Simulation summary

HSE gives the orthorhombic scandium oxychloride(0 0 1) surface (space group Pmmn) (terminated by Cl over Sc, from the bulk band edges) an E_vac − E_CBM of 3.3 eV.